Calculated properties

According to PBEsol + SOC, yttrium gallium iodide (YGaI) [P3̄m1, #164] has a plasma energy ħω_p of 1.7 eV, an rms Fermi velocity √⟨v_F²⟩ of 0.32 ×10⁶ m/s, an Allen–Dynes logarithmically averaged phonon energy of 15 meV, a coupling-weighted RMS phonon energy of 17 meV, a product λ⟨ω²⟩ of electron-phonon coupling strength and mean-square phonon energy of 54 meV² and a median phonon energy weighted by α²F(ω)/ω of 16 meV.
At the PBEsol + SOC level, the Hf-Ga-Bi compound Hf₆GaBi₂ [P6̄2m, #189] shows a plasma energy ħω_p of 1.9 eV, an rms Fermi velocity √⟨v_F²⟩ of 0.32 ×10⁶ m/s, a density of states at the Fermi level for both spins of 0.31 per eV per atom, an electron–phonon coupling constant λ of 0.16, a transport electron-phonon coupling constant of 0.17 and a median phonon energy weighted by α_tr²F(ω)/ω of 13 meV.